Computed values

r²SCAN gives IrNiO6Sr2 (space group C2/m, #12) a unit-cell volume of 241.2 Å³, a number of formula units Z of 2 and a volume per atom of 12.06 Å³.